First-principles data

Formula & Space group & lab value & Method & Heat capacity at constant pressure at 300 K by a learned potential [J/(mol K)] \\
\hline
Na1 Ni1 O4 Sb1 & Pmc2$_{1}$ & - & a learned potential, quasi-harmonic to first order, at constant pressure, on a structure that the potential relaxed and DFT didn't & 135.1 \\
Al1 Na1 O8 Si3 & P-1 & heat capacity = 205.1 J/(mol K) (albite, 298 K) & a learned potential, quasi-harmonic to first order, at constant pressure, without any electrons' part, on a structure that the potential relaxed and DFT didn't & 204 \\
CoB & Pnma & heat capacity = 34.6 J/(mol K) (B27, 298 K) & a learned potential, quasi-harmonic to first order, at constant pressure, without any electrons' part, on a structure that the potential relaxed and DFT didn't & 36.4 \\
BN & Amm2 & BN (phase not stated): heat capacity = 19.4 J/(mol K) (ceramic, hot-pressed) & a learned potential, quasi-harmonic to first order, at constant pressure, on a structure that the potential relaxed and DFT didn't & 18.4 \\
T1-pentamolybdenum trisilicide (Mo5Si3) & - & heat capacity = 43.095 cal/(mol K) (298 K) & a learned potential, quasi-harmonic to first order, at constant pressure, without any electrons' part, on a structure that the potential relaxed and DFT didn't & 177.6 \\
Cu4AgZn4Ga & P4/m & - & a learned potential, quasi-harmonic to first order, at constant pressure, without any electrons' part, on a structure that the potential relaxed and DFT didn't & 250 \\
Ag3 La3 Sb4 & I-43d & - & a learned potential, quasi-harmonic to first order, at constant pressure, on a structure that the potential relaxed and DFT didn't & 248 \\
Co2 Lu1 Mn1 & Fm-3m & - & a learned potential, quasi-harmonic to first order, at constant pressure, without any electrons' part, on a structure that the potential relaxed and DFT didn't & 97.2 \\
Ni3 Te2 & P2$_{1}$/m & - & a learned potential, quasi-harmonic to first order, at constant pressure, on a structure that the potential relaxed and DFT didn't & 121.5 \\
Al2 Ga1 N3 & Cmc2$_{1}$ & - & a learned potential, quasi-harmonic to first order, at constant pressure, without any electrons' part, on a structure that the potential relaxed and DFT didn't & 94.8 \\
nickel disulfide (NiS$_{2}$) & Fd-3m & NiS2 (Pa-3): heat capacity = 70.6 J/(mol K) (298 K) & a learned potential, quasi-harmonic to first order, at constant pressure, on a structure that the potential relaxed and DFT didn't & 64.8 \\
La3 Se4 & I-43d & - & a learned potential, quasi-harmonic to first order, at constant pressure, without any electrons' part, on a structure that the potential relaxed and DFT didn't & 175.0 \\
strontium hafnate (SrHfO$_{3}$) & Pnma & heat capacity = 103.9 J/(mol K) (300 K) & a learned potential, quasi-harmonic to first order, at constant pressure, on a structure that the potential relaxed and DFT didn't & 103.0 \\